Hg2BeTe3 [Cc]; r2SCAN+rVV10; unit cell volume (Z = 4) 718.6 Å³
NiAs-type zirconium monotelluride; MACE-MPA-0 (machine-learned potential); unit cell volume 96.03 Å³; number of atoms in the cell 4
titanium monofluoride [Fm-3m]; DFT-r2SCAN; unit cell volume 104.3 Å³; number of formula units Z 4
Ti3NbN [Pm-3m]; DFT-r2SCAN; unit cell volume 72.40 Å³; number of atoms in the cell 5